tetragonal AgHBr2 (#140)
functional: DFT (r2SCAN)
volume of the unit cell: 330.4 Å³
number of atoms in the cell: 16